Simulation summary

Calculations on B3CrTa (Cmcm) with r2SCAN yield a formation energy relative to the convex hull of 13 meV atom⁻¹, a cohesive energy Ec of 6.61 eV atom⁻¹, a total density of states (TDOS) at EF of 0.37 per eV per atom, an unrenormalised electronic heat capacity coefficient of 4.40 mJ/(mol K²), a ρ_calc of 9.78 g cm⁻³ and a heat of formation with spin-orbit effects included of -0.600 eV atom⁻¹. Calculations on Ag5EuMg (I-4m2) with r2SCAN yield a formation energy relative to the convex hull of 0.0 meV atom⁻¹, a cohesive energy Ec of 2.82 eV atom⁻¹, a total density of states (TDOS) at EF of 0.47 per eV per atom, an unrenormalised electronic heat capacity coefficient of 7.77 mJ/(mol K²) and a ρ_calc of 8.39 g cm⁻³. With PET-OMAD-S (machine-learned potential), we obtain for B4TaZr (P6/mmm) a min. optical phonon freq. at Γ (imag. as negative) of 165.0 cm-1, a coefficient of linear expansion at 300 K averaged over the three principal axes of 8.288 ppm/K, a CTE perpendicular to c at 300 K of 6.790 ppm/K, a linear thermal expansion coefficient parallel to the c axis at 300 K of 11.28 ppm/K, a mode-averaged Grüneisen parameter at T = 300 K of 1.960 and a heat capacity at constant pressure (300 K) of 100.80 J/(mol K). With PBEsol+DMFT, we obtain for Co4HfZrGe4 (Cmmm) a Sommerfeld parameter γ of 19.43 mJ/(mol K²). Calculations on Ge2LaMnRu (I-4m2) with r2SCAN yield a formation energy relative to the convex hull of 17 meV atom⁻¹, a cohesive energy Ec of 4.92 eV atom⁻¹, a total density of states (TDOS) at EF of 0.33 per eV per atom, an unrenormalised electronic heat capacity coefficient of 3.85 mJ/(mol K²) and a ρ_calc of 7.76 g cm⁻³. Calculations on Co5Ni2Rh (Pmmn) with PBEsol+DMFT yield a Sommerfeld parameter γ of 142.24 mJ/(mol K²). With r2SCAN, we obtain for CaP2Rh5 (Immm) a formation energy relative to the convex hull of 7 meV atom⁻¹, a cohesive energy Ec of 5.30 eV atom⁻¹, a total density of states (TDOS) at EF of 0.46 per eV per atom, an unrenormalised electronic heat capacity coefficient of 8.72 mJ/(mol K²) and a ρ_calc of 8.36 g cm⁻³. With r2SCAN, we obtain for BaCuNiSb2 (I-4m2) a formation energy relative to the convex hull of 68 meV atom⁻¹, a cohesive energy Ec of 3.67 eV atom⁻¹, a total density of states (TDOS) at EF of 0.37 per eV per atom, an unrenormalised electronic heat capacity coefficient of 4.40 mJ/(mol K²), a ρ_calc of 7.16 g cm⁻³ and a heat of formation with spin-orbit effects included of -0.538 eV atom⁻¹. Calculations on SnSr2 (Pnma) with r2SCAN yield a vibrational entropy S_vib at T = 50 K of 27.3 J/(mol K), a vibrational entropy S_vib at T = 100 K of 65.7 J/(mol K), a vibrational entropy S_vib at T = 200 K of 113.4 J/(mol K), a vibrational entropy S_vib at T = 298 K of 142.5 J/(mol K), a vibrational entropy S_vib at T = 600 K of 194.4 J/(mol K) and a vibrational entropy S_vib at T = 1000 K of 232.5 J/(mol K). With r2SCAN, we obtain for Au5Ga (P2_1/m) a formation energy relative to the convex hull of 43 meV atom⁻¹, a cohesive energy Ec of 3.36 eV atom⁻¹, a total density of states (TDOS) at EF of 0.25 per eV per atom, an unrenormalised electronic heat capacity coefficient of 3.54 mJ/(mol K²), a ρ_calc of 16.66 g cm⁻³ and a heat of formation with spin-orbit effects included of -0.035 eV atom⁻¹. Calculations on GaTiZnZr (I-4m2) with r2SCAN yield a formation energy relative to the convex hull of 80 meV atom⁻¹, a cohesive energy Ec of 4.09 eV atom⁻¹, a total density of states (TDOS) at EF of 0.56 per eV per atom, an unrenormalised electronic heat capacity coefficient of 5.24 mJ/(mol K²) and a ρ_calc of 6.69 g cm⁻³. With r2SCAN, we obtain for scottyite (BaCu2O7Si2) a molar heat capacity at constant volume at 50 K of 40 J/(mol K), a molar heat capacity at constant volume at 100 K of 94 J/(mol K), a molar heat capacity at constant volume at 200 K of 166 J/(mol K), a molar heat capacity at constant volume at 298 K of 209 J/(mol K), a molar heat capacity at constant volume at 600 K of 266 J/(mol K) and a molar heat capacity at constant volume at 1000 K of 287 J/(mol K). Calculations on Hf3Au2C2 (R-3m) with r2SCAN, quasi-harmonic to first order, at constant pressure, with the electrons' part, if any yield a constant-pressure heat capacity Cp at 300 K computed with the r2SCAN functional of 152.6 J/(mol K). With r2SCAN, we obtain for AgCu2F8Sr (I-4) a formation energy relative to the convex hull of 105 meV atom⁻¹, a cohesive energy Ec of 3.84 eV atom⁻¹, a total density of states (TDOS) at EF of 0.46 per eV per atom, an unrenormalised electronic heat capacity coefficient of 13.0 mJ/(mol K²) and a ρ_calc of 5.08 g cm⁻³. With PBEsol+DMFT, we obtain for Ni4SbSn3 (Pmm2) a Sommerfeld parameter γ of 11.296 mJ/(mol K²). Calculations on KO6VW (Cc) with a learned potential, harmonic, on a structure that the potential relaxed and DFT didn't yield an edge ratio ν_high/ν_low of the lowest-lying vibrational band gap predicted by an ML potential (1 for a gapless spectrum) of 1.07, an EZP (ML potential) of 69.8 meV atom⁻¹ and a vibrational entropy at 298 K by a learned potential of 194.4 J/(mol K). With r2SCAN, we obtain for Au6InLa (Pmm2) a formation energy relative to the convex hull of 97 meV atom⁻¹, a cohesive energy Ec of 3.76 eV atom⁻¹, a total density of states (TDOS) at EF of 0.36 per eV per atom, an unrenormalised electronic heat capacity coefficient of 6.80 mJ/(mol K²), a ρ_calc of 14.2 g cm⁻³ and a heat of formation with spin-orbit effects included of -0.405 eV atom⁻¹. Calculations on a (111) slab of Co3Ni (Pm-3m) (4.0 Å slab) with PBEsol+DMFT yield a Sommerfeld parameter γ of 102.32 mJ/(mol K²). Calculations on BaNi3P7 (Imm2) (element: Ba) with r2SCAN, harmonic, at constant volume yield a harmonic heat capacity at 298 K by r2SCAN of 243 J/(mol K). Calculations on BaPd2Sn3 (C2/m) with r2SCAN yield a formation energy relative to the convex hull of 67 meV atom⁻¹, a cohesive energy Ec of 3.95 eV atom⁻¹, a total density of states (TDOS) at EF of 0.40 per eV per atom, an unrenormalised electronic heat capacity coefficient of 5.70 mJ/(mol K²), a ρ_calc of 7.97 g cm⁻³ and a heat of formation with spin-orbit effects included of -0.607 eV atom⁻¹. With r2SCAN+rVV10, we obtain for InLaNSr2 (P4/mmm) a formation energy relative to the convex hull of 59 meV atom⁻¹, a cohesive energy Ec of 3.95 eV atom⁻¹, a total density of states (TDOS) at EF of 0.34 per eV per atom, an unrenormalised electronic heat capacity coefficient of 4.05 mJ/(mol K²) and a ρ_calc of 5.20 g cm⁻³. Calculations on Al6RhSi2 (P-62m) with r2SCAN yield a formation energy relative to the convex hull of 70 meV atom⁻¹, a cohesive energy Ec of 4.28 eV atom⁻¹, a total density of states (TDOS) at EF of 0.17 per eV per atom, an unrenormalised electronic heat capacity coefficient of 3.60 mJ/(mol K²) and a ρ_calc of 3.75 g cm⁻³. Calculations on CaMg2P2 (P-3m1) with PET-OMAD-S (machine-learned potential) yield a min. optical phonon freq. at Γ (imag. as negative) of 162.3 cm-1, a coefficient of linear expansion at 300 K averaged over the three principal axes of 13.45 ppm/K, a CTE perpendicular to c at 300 K of 11.21 ppm/K, a linear thermal expansion coefficient parallel to the c axis at 300 K of 17.93 ppm/K, a mode-averaged Grüneisen parameter at T = 300 K of 1.266 and a heat capacity at constant pressure (300 K) of 113.95 J/(mol K). Calculations on MoPt7 (I4/mmm) with PBEsol+DMFT yield a Sommerfeld parameter γ of 29.264 mJ/(mol K²). With PBEsol+DMFT, we obtain for CoGe2 (C2/m) a Sommerfeld parameter γ of 4.476 mJ/(mol K²). Calculations on GeRu (Pm-3m) with PBEsol+DMFT yield a Sommerfeld parameter γ of 0.884 mJ/(mol K²). Calculations on Ga5Ni2Ti4 (P2/m) with r2SCAN yield a formation energy relative to the convex hull of 60 meV atom⁻¹, a cohesive energy Ec of 4.33 eV atom⁻¹, a total density of states (TDOS) at EF of 0.43 per eV per atom, an unrenormalised electronic heat capacity coefficient of 11.0 mJ/(mol K²) and a ρ_calc of 6.70 g cm⁻³. With r2SCAN, we obtain for La3Pd7Ag2 (R-3m) a formation energy relative to the convex hull of 37 meV atom⁻¹, a cohesive energy Ec of 4.52 eV atom⁻¹, a total density of states (TDOS) at EF of 0.48 per eV per atom, an unrenormalised electronic heat capacity coefficient of 13.6 mJ/(mol K²) and a ρ_calc of 9.68 g cm⁻³. With r2SCAN, we obtain for Ca2Cu4Ga3Si (P-4m2) a formation energy relative to the convex hull of 50 meV atom⁻¹, a cohesive energy Ec of 3.62 eV atom⁻¹, a total density of states (TDOS) at EF of 0.39 per eV per atom, an unrenormalised electronic heat capacity coefficient of 9.2 mJ/(mol K²) and a ρ_calc of 5.57 g cm⁻³. With r2SCAN, we obtain for HfMn2 (P6_3/mmc) a formation energy relative to the convex hull of 26 meV atom⁻¹, a cohesive energy Ec of 4.44 eV atom⁻¹, a total density of states (TDOS) at EF of 0.69 per eV per atom, an unrenormalised electronic heat capacity coefficient of 4.89 mJ/(mol K²), a ρ_calc of 10.1 g cm⁻³ and a heat of formation with spin-orbit effects included of -0.170 eV atom⁻¹. Calculations on AgMgZr2 (P4mm) with r2SCAN yield a formation energy relative to the convex hull of 8 meV atom⁻¹, a cohesive energy Ec of 4.09 eV atom⁻¹, a total density of states (TDOS) at EF of 0.54 per eV per atom, an unrenormalised electronic heat capacity coefficient of 5.08 mJ/(mol K²) and a ρ_calc of 6.15 g cm⁻³. Calculations on Ga2MgO6Te (C2/c) with r2SCAN yield a vibrational entropy S_vib at T = 50 K of 11 J/(mol K), a vibrational entropy S_vib at T = 100 K of 44 J/(mol K), a vibrational entropy S_vib at T = 200 K of 121 J/(mol K), a vibrational entropy S_vib at T = 298 K of 188 J/(mol K), a vibrational entropy S_vib at T = 600 K of 336 J/(mol K) and a vibrational entropy S_vib at T = 1000 K of 457 J/(mol K).